F6 Na1 Rh1 [R3̄] by BLYP -> cell volume V (hexagonal axes) 365.8 Å³, number of formula units Z 3, volume per atom 15.24 Å³